Simulation summary

interface of β-AlIn0.25Ga0.75O3 with β-Ga2O3, pseudomorphic on β-Ga2O3(−201)
functional: a dielectric-dependent hybrid + SOC
conduction band offset of β-Ga2O3 with respect to β-AlIn0.25Ga0.75O3: -0.657 eV
calculated band gap E_g of β-AlIn0.25Ga0.75O3: 5.75 eV
calculated band gap E_g of β-Ga2O3: 5.05 eV

interface of AlAsP (P fraction 0.5) with AlGaAs (Al fraction 0.75), pseudomorphic on GaAs(001)
functional: HSE06 + SOC
conduction band offset of Al0.75Ga0.25As with respect to AlAs0.5P0.5: 0.367 eV
valence band offset of AlAs0.5P0.5 with respect to Al0.75Ga0.25As: -0.328 eV
calculated band gap E_g of AlAs0.5P0.5: 1.923 eV
calculated band gap E_g of Al0.75Ga0.25As: 1.961 eV

β-Al0.75In0.5Ga0.75O3/β-Al1.25In0.5Ga0.25O3 on β-Al0.5Ga1.5O3(010)
functional: a dielectric-dependent hybrid + SOC
conduction band offset of β-Al1.25In0.5Ga0.25O3 with respect to β-Al0.75In0.5Ga0.75O3: 0.471 eV
calculated band gap E_g of β-Al0.75In0.5Ga0.75O3: 4.94 eV
calculated band gap E_g of β-Al1.25In0.5Ga0.25O3: 5.64 eV

interface of ZnSSe (Se fraction 0.6875) with GaAsP (P fraction 0.3125), pseudomorphic on GaAs(110)
functional: HSE06 + SOC
remark: this method failed a lab check: barrier for electrons
conduction band offset of GaAs0.6875P0.3125 with respect to ZnS0.3125Se0.6875: 0.083 eV

interface of GaAsSb (Sb fraction 0.125) with GaAs, pseudomorphic on AlAs(001)
functional: HSE06 + SOC
conduction band offset of GaAs with respect to GaAs0.875Sb0.125: 0.034 eV
valence band offset of GaAs0.875Sb0.125 with respect to GaAs: 0.193 eV
calculated band gap E_g of GaAs0.875Sb0.125: 1.044 eV
calculated band gap E_g of GaAs: 1.271 eV

Al0.125Ga0.875P0.625Sb0.375/GaAs on GaAs(001)
functional: HSE06 + SOC
conduction band offset of GaAs with respect to Al0.125Ga0.875P0.625Sb0.375: -0.329 eV
valence band offset of Al0.125Ga0.875P0.625Sb0.375 with respect to GaAs: 0.222 eV
calculated band gap E_g of Al0.125Ga0.875P0.625Sb0.375: 1.411 eV
calculated band gap E_g of GaAs: 1.304 eV

interface of GaAsSb (Sb fraction 0.875) with Al0.1875Ga0.8125As0.125Sb0.875, pseudomorphic on InAs0.8125P0.1875(001)
functional: HSE06 + SOC
conduction band offset of Al0.1875Ga0.8125As0.125Sb0.875 with respect to GaAs0.125Sb0.875: 0.148 eV
valence band offset of GaAs0.125Sb0.875 with respect to Al0.1875Ga0.8125As0.125Sb0.875: 0.072 eV
calculated band gap E_g of GaAs0.125Sb0.875: 0.574 eV
calculated band gap E_g of Al0.1875Ga0.8125As0.125Sb0.875: 0.794 eV

interface of In0.5Ga0.5As0.9375P0.0625 with InP, pseudomorphic on InP(001)
functional: HSE06 + SOC
conduction band offset of InP with respect to In0.5Ga0.5As0.9375P0.0625: 0.263 eV
valence band offset of In0.5Ga0.5As0.9375P0.0625 with respect to InP: 0.424 eV
calculated band gap E_g of In0.5Ga0.5As0.9375P0.0625: 0.698 eV
calculated band gap E_g of InP: 1.384 eV

GaP0.8125Sb0.1875/GaAs0.4375P0.5625 on GaP(001)
functional: HSE06 + SOC
conduction band offset of GaAs0.4375P0.5625 with respect to GaP0.8125Sb0.1875: 0.126 eV
valence band offset of GaP0.8125Sb0.1875 with respect to GaAs0.4375P0.5625: 0.285 eV
calculated band gap E_g of GaP0.8125Sb0.1875: 1.440 eV
calculated band gap E_g of GaAs0.4375P0.5625: 1.851 eV

interface of AlGaSb (Al fraction 0.375) with AlSb, pseudomorphic on AlSb(001)
functional: HSE06 + SOC
conduction band offset of AlSb with respect to Al0.375Ga0.625Sb: 0.251 eV
valence band offset of Al0.375Ga0.625Sb with respect to AlSb: 0.321 eV
calculated band gap E_g of Al0.375Ga0.625Sb: 0.971 eV
calculated band gap E_g of AlSb: 1.54 eV

interface of SiGe (Ge fraction 0.8125) with Si, pseudomorphic on Si(001)
functional: HSE06 + SOC
conduction band offset of Si with respect to Si0.1875Ge0.8125: -0.298 eV
valence band offset of Si0.1875Ge0.8125 with respect to Si: 0.850 eV
calculated band gap E_g of Si0.1875Ge0.8125: 0.571 eV
calculated band gap E_g of Si: 1.12 eV

interface of MgSeTe (Te fraction 0.125) with InAlAs (In fraction 0.375), pseudomorphic on InP(110)
functional: HSE06 + SOC
remark: this method failed a lab check: barrier for electrons
conduction band offset of In0.375Al0.625As with respect to MgSe0.875Te0.125: -0.290 eV

interface of Si0.5Ge0.375Sn0.125 with SiGe (Ge fraction 0.96875), pseudomorphic on Ge(110)
functional: HSE06 + SOC
conduction band offset of Si0.03125Ge0.96875 with respect to Si0.5Ge0.375Sn0.125: 0.125 eV
valence band offset of Si0.5Ge0.375Sn0.125 with respect to Si0.03125Ge0.96875: -0.232 eV
calculated band gap E_g of Si0.5Ge0.375Sn0.125: 0.831 eV
calculated band gap E_g of Si0.03125Ge0.96875: 0.724 eV

interface of InGaAs (In fraction 0.5625) with InGaP (In fraction 0.9375), pseudomorphic on InP(001)
functional: HSE06 + SOC
conduction band offset of In0.9375Ga0.0625P with respect to In0.5625Ga0.4375As: 0.330 eV
valence band offset of In0.5625Ga0.4375As with respect to In0.9375Ga0.0625P: 0.434 eV
calculated band gap E_g of In0.5625Ga0.4375As: 0.601 eV
calculated band gap E_g of In0.9375Ga0.0625P: 1.36 eV

β-Al1.25Ga0.75O3/β-AlGaO3 on β-AlGaO3(010)
functional: a dielectric-dependent hybrid + SOC
conduction band offset of β-AlGaO3 with respect to β-Al1.25Ga0.75O3: -0.203 eV
calculated band gap E_g of β-Al1.25Ga0.75O3: 6.67 eV
calculated band gap E_g of β-AlGaO3: 6.41 eV

interface of GaSb with In0.0625Al0.25Ga0.6875Sb, pseudomorphic on GaSb(001)
functional: HSE06 + SOC
conduction band offset of In0.0625Al0.25Ga0.6875Sb with respect to GaSb: 0.168 eV
valence band offset of GaSb with respect to In0.0625Al0.25Ga0.6875Sb: 0.087 eV
calculated band gap E_g of GaSb: 0.589 eV
calculated band gap E_g of In0.0625Al0.25Ga0.6875Sb: 0.844 eV

interface of PbHf0.75Sn0.25O3 with BiYO3, pseudomorphic on PbHf0.75Sn0.25O3(001)
functional: a dielectric-dependent hybrid + SOC
remark: this method failed a lab check: barrier for electrons
conduction band offset of BiYO3 with respect to PbHf0.75Sn0.25O3: 0.433 eV

interface of InGaAs (In fraction 0.6875) with InAs, pseudomorphic on InAs(001)
functional: HSE06 + SOC
conduction band offset of InAs with respect to In0.6875Ga0.3125As: -0.009 eV
valence band offset of In0.6875Ga0.3125As with respect to InAs: 0.104 eV
calculated band gap E_g of In0.6875Ga0.3125As: 0.205 eV
calculated band gap E_g of InAs: 0.300 eV

interface of Ge with GaAs0.1875P0.4375Sb0.375, pseudomorphic on Ge(110)
functional: HSE06 + SOC
remark: this method failed a lab check: barrier for electrons
conduction band offset of GaAs0.1875P0.4375Sb0.375 with respect to Ge: 0.267 eV

interface of AgTaO3 with PbZr0.25Ti0.75O3, pseudomorphic on SrTiO3(001)
functional: a dielectric-dependent hybrid + SOC
remark: this method failed a lab check: barrier for electrons
conduction band offset of PbZr0.25Ti0.75O3 with respect to AgTaO3: -0.271 eV

interface of In0.75Al0.25As0.625P0.375 with InGaP (In fraction 0.9375), pseudomorphic on InP(001)
functional: HSE06 + SOC
conduction band offset of In0.9375Ga0.0625P with respect to In0.75Al0.25As0.625P0.375: -0.043 eV
valence band offset of In0.75Al0.25As0.625P0.375 with respect to In0.9375Ga0.0625P: 0.173 eV
calculated band gap E_g of In0.75Al0.25As0.625P0.375: 1.234 eV
calculated band gap E_g of In0.9375Ga0.0625P: 1.365 eV

La0.5Bi0.5ScO3/Sr0.5Pb0.5SnO3 on Sr0.5Pb0.5SnO3(001)
functional: a dielectric-dependent hybrid + SOC
remark: this method failed a lab check: barrier for electrons
conduction band offset of Sr0.5Pb0.5SnO3 with respect to La0.5Bi0.5ScO3: -0.805 eV

Cd0.75Mg0.25S0.1875Te0.8125/MgTe on CdTe(001)
functional: HSE06 + SOC
conduction band offset of MgTe with respect to Cd0.75Mg0.25S0.1875Te0.8125: 1.01 eV
valence band offset of Cd0.75Mg0.25S0.1875Te0.8125 with respect to MgTe: 0.459 eV
calculated band gap E_g of Cd0.75Mg0.25S0.1875Te0.8125: 1.47 eV
calculated band gap E_g of MgTe: 2.93 eV

interface of β-Al0.5In0.25Ga1.25O3 with β-Ga2O3, pseudomorphic on β-Al0.75Ga1.25O3(010)
functional: a dielectric-dependent hybrid + SOC
conduction band offset of β-Ga2O3 with respect to β-Al0.5In0.25Ga1.25O3: -0.202 eV
calculated band gap E_g of β-Al0.5In0.25Ga1.25O3: 5.239 eV
calculated band gap E_g of β-Ga2O3: 5.204 eV